DFT results

Within DFT-r2SCAN, AuAgPd₆ in P4/mmm, #123 is found to have a resistivity × MFP, worst axis of 8.62 ×10⁻¹⁶ Ω m² and a current spin polarisation P of 6 %.
MnCo5Zn2 in I4/mmm was studied in DFT-r2SCAN, where its resistivity × MFP, worst axis equals 36.0 ×10⁻¹⁶ Ω m².
Within DFT-r2SCAN, NiPtAg2 in P4mm is found to have a resistivity × MFP, worst axis of 29.1 ×10⁻¹⁶ Ω m².
Within r2SCAN+rVV10, Au₄Sr₃Sb₂ in C2/m, #12 is found to have a resistivity × MFP, worst axis of 618 ×10⁻¹⁶ Ω m².
AgRh₃Mg₄ in R-3m, #166 was studied in DFT-r2SCAN, where its resistivity × MFP, worst axis equals 13.7 ×10⁻¹⁶ Ω m².
Sn₄Zn₃IrSr₂ in P-4m2, #115 was studied in DFT-r2SCAN, where its resistivity × MFP, worst axis equals 32.9 ×10⁻¹⁶ Ω m².
Within DFT-r2SCAN, AgPdCaSr in Amm2, #38 is found to have a resistivity × MFP, worst axis of 26.0 ×10⁻¹⁶ Ω m².
Within DFT-r2SCAN, NbPd5Pt6 in Immm is found to have a resistivity × MFP, worst axis of 11.9 ×10⁻¹⁶ Ω m².
AlAu₆Ca in P4/mmm, #123 was studied in DFT-r2SCAN, where its resistivity × MFP, worst axis equals 17.2 ×10⁻¹⁶ Ω m².
Within DFT-r2SCAN, BiAu₅Ca₆ in Cmmm, #65 is found to have a resistivity × MFP, worst axis of 25.7 ×10⁻¹⁶ Ω m².
Y2MnFeSi2 in P-4m2 was studied in DFT-r2SCAN, where its resistivity × MFP, worst axis equals 33.9 ×10⁻¹⁶ Ω m².
Pb₂AgK in Cmcm, #63 was studied in DFT-r2SCAN, where its resistivity × MFP, worst axis equals 47.2 ×10⁻¹⁶ Ω m².
Within r2SCAN+rVV10, Sr3La4Te8 in C2/m is found to have a resistivity × MFP, worst axis of 43.7 ×10⁻¹⁶ Ω m².
IrRh₂ in I4/mmm, #139 was studied in DFT-r2SCAN, where its resistivity × MFP, worst axis equals 4.79 ×10⁻¹⁶ Ω m².
AlGa₂La₈ in Immm, #71 was studied in DFT-r2SCAN, where its resistivity × MFP, worst axis equals 23.7 ×10⁻¹⁶ Ω m².
Within DFT-r2SCAN, BaLa₃B₄O₁₂ in R32, #155 is found to have a resistivity × MFP, worst axis of 72.5 ×10⁻¹⁶ Ω m² and a current spin polarisation P of -99 %.
RhPdZn2 in P4/mmm was studied in DFT-r2SCAN, where its resistivity × MFP, worst axis equals 16.4 ×10⁻¹⁶ Ω m².
Pd₃RhBa₂Ge₄ in P-4m2, #115 was studied in DFT-r2SCAN, where its resistivity × MFP, worst axis equals 45.9 ×10⁻¹⁶ Ω m².
Within DFT-r2SCAN, Sr2Ni2In3 in C2/m is found to have a resistivity × MFP, worst axis of 31.7 ×10⁻¹⁶ Ω m².
Mn3FeRh4 in Pmmm was studied in DFT-r2SCAN, where its resistivity × MFP, worst axis equals 73.1 ×10⁻¹⁶ Ω m².
Within DFT-r2SCAN, Pt₂IrRh in P4/nmm, #129 is found to have a resistivity × MFP, worst axis of 7.80 ×10⁻¹⁶ Ω m².
Within DFT-r2SCAN, Zn₁₇Tm₂ in R-3m, #166 is found to have a resistivity × MFP, worst axis of 20.2 ×10⁻¹⁶ Ω m².
Pt₃LaCa₂ in Cmmm, #65 was studied in DFT-r2SCAN, where its resistivity × MFP, worst axis equals 17.7 ×10⁻¹⁶ Ω m².
Zn₆PdZr₂ in P-3m1, #164 was studied in DFT-r2SCAN, where its resistivity × MFP, worst axis equals 20.5 ×10⁻¹⁶ Ω m².